| crystal | space group | method | remark | result |
|---|---|---|---|---|
| CoNbO4 | No. 12 | r2SCAN | - | net magnetic moment 0.00 μB/formula unit |
| Au2Al3Si5 | No. 143 | r2SCAN | - | total magnetic moment per formula unit 0.00 μB |
| Cd3Te2S | Imm2 | r2SCAN | - | total spin moment per formula unit 0.00 μB |
| LiPdBe4 | No. 216 | r2SCAN | - | total spin moment 0.00 μB/formula unit |
| GeCr2VSe4S2 | No. 1 | BEEF-vdW | another spin order may be lower | magnetic moment per formula unit 7.33 μB |
| Fe8Sn | No. 139 | r2SCAN | - | total magnetic moment 20.73 μB per formula unit |
| CsBi | No. 88 | PBE | - | magnetic moment 0.00 μB per formula unit |
| Ga3AlN4 | No. 25 | HSE06 | - | net moment 0.00 μB/formula unit |
| Cu4P6N12O | No. 217 | HSE03 | another spin order may be lower | magnetic moment 4.00 μB per formula unit |
| MgAl2Se4 | Pm | r2SCAN+rVV10 | - | magnetic moment per formula unit 0.00 μB |
| CaMgMn2O4 | No. 65 | r2SCAN | - | total magnetic moment 0.00 μB per formula unit |
| NaHf(CN2)N | No. 67 | r2SCAN | - | magnetic moment 0.00 μB/formula unit |